Calculated properties

a dielectric-dependent hybrid + spin-orbit coupling predicts that the junction between KTaO3 and SrTiO3, strained to SrTiO3 (001) (remark: this method failed a lab check: barrier for electrons) has a CBO (SrTiO3 relative to KTaO3) of 0.121 eV.